compound  symmetry  functional  shortest H–C bond length [Å]  shortest N–C bond length [Å]  shortest O–S bond length [Å]  shortest N–Pt bond length [Å]  shortest Pt–Cl bond length [Å]
C8H16Cl2N2OPtS  P-1, #2  r²SCAN+rVV10  1.09  1.16  1.47  1.96  2.29